DFT results

Crystal & Symmetry & Case & Theory & Calculated bandgap [eV] \\
\hline
Li2SrNb2O7 & Cmcm & - & HSE06 & 3.23 \\
ordered In₀.₅GaAl₀.₅O₃ & R3, No. 146 & - & HSE06@PBE & 3.99 \\
Nb₆O₁₁Si₂ & P3̄m1, No. 164 & - & r2SCAN & 0.44 \\
CI₂OZr₂ & P2/c, No. 13 & - & HSE06 & 2.12 \\
CHfN₂Ti₂ & I4mm, No. 107 & - & PBE & 0.00 \\
HgS₂Tl₂ & Pbam, No. 55 & - & HSE06 & 1.36 \\
AuAsO4 & C2/c & - & HSE06 & 3.72 \\
GeSc2SeTe3 & - & sheet & HSE06 & 0.00 \\